First-principles data

Zr9O2N4 (space group P-3c1) by r2SCAN meta-GGA → net magnetic moment 0.00 μB per atom
Sn2TaSe6 (space group #12) by r2SCAN+rVV10 → states at the Fermi level 0.19 per eV per atom
amorphous Hf56Ti33La11 oxide by r2SCAN+rVV10 (remark: a learned potential made the glass) → density 7.372 g/cm³, Young's modulus 130 GPa, mean coordination of the cations 6.27, mean bond length 2.120 Å, formation energy -3.62 eV/atom
Nb3SiB (space group #63) by r2SCAN meta-GGA → bulk modulus 208 GPa
CeAgP4O12 (space group #14) by r2SCAN+U → site moments (Ce) 0.95 μB
LaInO3 (space group P63/mmc), electrons by HSE06 + spin-orbit coupling → Seebeck coefficient at 900 K (doping 1e+18 per cm³) -520 μV/K, Seebeck coefficient at 900 K (doping 1e+19 per cm³) -324 μV/K, Seebeck coefficient at 900 K (doping 1e+20 per cm³) -144 μV/K
Cu2ZnSiTe3S (space group #8), p-type conduction by HSE06 + spin-orbit coupling → highest power factor over relaxation time (300 K) 13 ×10¹⁰ W/(m K² s), highest power factor over relaxation time (600 K) 37 ×10¹⁰ W/(m K² s), highest power factor over relaxation time (900 K) 60 ×10¹⁰ W/(m K² s)
Pb2SSe(001) surface (space group #141), 9.0 Å film by EV93 → surface ionization energy 3.89 eV
cubic GaSb (110) with a tetragonal CuAlTe2 (110) overlayer by r2SCAN+rVV10 → work of separation 1.13 J/m², shortest distance across 2.51 Å, interface dipole 0.10 eV
La3Ir2Si2 (space group #63) by r2SCAN meta-GGA → colour CIELAB (L*) 73, colour CIELAB (a*) 2, colour CIELAB (b*) -1, colour CIELAB (C*) 2
CsTmZnSe3 (space group #63), Vac_{Tm}, in the growth that favours it most by r2SCAN+rVV10 with HSE06 band edges (remark: further charges may be stable) → formation energy with Fermi level at valence band top (charge +3) 2.22 eV, formation energy with Fermi level at valence band top (charge +2) 1.85 eV, formation energy with Fermi level at valence band top (charge +1) 1.67 eV, formation energy with Fermi level at valence band top (charge 0) 2.40 eV, formation energy with Fermi level at valence band top (charge -1) 3.10 eV, formation energy with Fermi level at valence band top (charge -2) 4.10 eV
TaNi7 (space group #225) by r2SCAN meta-GGA → density of states within about 0.2 eV of the Fermi level 0.858 states/eV per atom, spin polarisation near the Fermi level -77.54 %, largest spin moment on one atom 0.990 μB